First-principles data

At the r²SCAN+D4 level, SiS (space group Pnma) shows a calculated band gap of a free layer of 1.61 eV.